Calculated properties

KHf3O2 (Immm); r²SCAN; volume of the unit cell 422.4 Å³; number of formula units Z 4
sylvite (muriate of potash); r²SCAN; volume of the unit cell (Z = 4) 249.2 Å³
SbCl3 (P63); AM05 (remark: doubtful: it relaxed to a cell whose proportions differ from the given one's by over 8%); volume of the unit cell (Z = 2) 312.8 Å³
ScBiTi2O6 (R3); PBEsol; volume of the unit cell (hexagonal axes, 30 atoms) 349.0 Å³
YNi2Zn3 (P6/mmm); HISS; volume of the unit cell (Z = 1) 91.71 Å³
HgZn3Se2Te2 (Pm); r²SCAN; volume of the unit cell 216.1 Å³; number of formula units Z 1; volume per atom 27.01 Å³
C12Cl8N4S2 (C2/m); r2SCAN+D4; volume of the unit cell (52 atoms) 873.1 Å³; volume per atom 16.79 Å³
Ca3Pd2Au (P4/mmm); r²SCAN; volume of the unit cell 133.0 Å³; number of atoms in the cell 6